DFT results

a thermal average over PBEsol's bands (fitted to HSE06's, with spin-orbit coupling) run on chalcopyrite BeSiAs2, carriers: holes finished: hole conductivity effective mass (HSE06 bands) = 0.403 m_e
a thermal average over PBEsol's bands (fitted to HSE06's, with spin-orbit coupling) run on copper zinc hafnium telluride Cu2ZnHfTe4 [P-42m], carriers: holes finished: hole conductivity effective mass (HSE06 bands) = 0.513 m_e